Calculated properties

Task: estimate the VASP (PBEsol with hybrid band edges) result for ZnSe, doped with 10^19.5 cm⁻³ Li, grown at 1000 °C with anion share 1.
Answer: solid solubility as log10(atoms/cm³) 20.82 and supersaturation Δμ -0.254 eV

Q: What does VASP (PBEsol with hybrid band edges) give for Ge, doped with 10^20.3 cm⁻³ Ga, grown at 900 °C?
A: The solid solubility as log10(atoms/cm³) is 20.67 and the supersaturation Δμ is -0.282 eV.